Calculated properties

At the PBEsol level, CrTi2Hf3N6 (space group Pm) shows a conventional cell volume of 122.9 Å³, a number of formula units Z of 1 and a volume per atom of 10.24 Å³. At the r2SCAN+rVV10 level, HfSe2S (space group P2_1/m) shows a conventional cell volume of 178.3 Å³ and a number of atoms in the cell of 8. At the PET-OMAD-S+D3(BJ) (machine-learned potential) level, Sb2ScBiSe3Te3 (space group Pm) shows a unit cell volume (20 atoms) of 540.2 Å³ and a volume per atom of 27.01 Å³. At the PBEsol level, AuAgC2N2S2 (space group Cc) shows a unit cell volume (32 atoms) of 585.2 Å³ and a volume per atom of 18.29 Å³. According to RPBE, HZO (space group Pc) has a conventional cell volume of 146.3 Å³, a number of atoms in the cell of 12 and a volume per atom of 12.19 Å³. At the PET-OMAD-S (machine-learned potential) level, InGa3Al2N6 (space group C222) shows a volume of the conventional unit cell of 280.7 Å³, a number of formula units Z of 2 and a volume per atom of 11.70 Å³. According to PET-OMat-S (machine-learned potential), Co2Cr2NbTa (space group Imm2) has a unit cell volume of 159.1 Å³ and a number of formula units Z of 2. According to HSE06, Mo2Ge (space group P-31m) (remark: doubtful: it relaxed to a cell whose proportions differ from the given one's by over 8%) has a volume of the conventional unit cell (Z = 3) of 164.9 Å³.